compound, space group, system, functional, remark, "b-direction κph at 300 K from the Peierls–Boltzmann equation at the r²SCAN level, with one element assigned a different atomic mass [W m-1 K-1]", c-axis lattice thermal conductivity at 300 K from the Boltzmann transport equation in r2SCAN with the atomic mass of one element altered [W m-1 K-1]
Gd3GaO6, Cmc21, "temperature: 300, mass of: Ga, mass: 27.0", "Boltzmann equation in r²SCAN, with Ga's mass set to 27", without scattering by spins, 4.15, 6.23